Computed values

| formula | symmetry | functional | result |
|---|---|---|---|
| tetragonal Ag3CrO4Cl | P4/nmm | r2SCAN meta-GGA | conventional cell volume (Z = 2) 284.9 Å³ |
| half-Heusler TiCoSb | F-43m | r2SCAN meta-GGA | unit-cell volume (12 atoms) 200.5 Å³ |
| Sb2Ga2S5Se | C2 | DFT-LDA | conventional cell volume 474.4 Å³; number of formula units Z 2 |
| tetragonal CsNa2Th4Mg6P6N4F | I4/mmm | r2SCAN+rVV10 | cell volume (48 atoms) 961.9 Å³ |
| rhombohedral AgTaO3 | R3c | RPBE | unit cell volume (hexagonal axes) 387.0 Å³; number of formula units Z 6 |
| tetragonal BaMg6In2 | P4/mmm | PBEsol+U | unit-cell volume 235.4 Å³; number of formula units Z 1; volume per atom 26.16 Å³ |
| orthorhombic FeGaGe | Fddd | DFT (PBEsol) | unit-cell volume 662.1 Å³; number of atoms in the cell 48 |
| CdHg4Te5 | I-4m2 | r2SCAN+D4 | volume of the unit cell 701.5 Å³; number of atoms in the cell 20; volume per atom 35.08 Å³ |
| rhombohedral ZnIn2Te4 | R3m | LDA+U | unit cell volume (hexagonal axes) 652.9 Å³; number of atoms in the cell 21; volume per atom 31.09 Å³ |
| RbTlSnF6 | P3m1 | DFT (PBE) | conventional cell volume (9 atoms) 165.6 Å³ |
| delta-Al3Ni2 | - | EAM (force field) | unit cell volume (Z = 1) 78.66 Å³ |
| orthorhombic La2O3 | Pbcn | MACE-MPA-0 (machine-learned potential) | cell volume (20 atoms) 346.5 Å³ |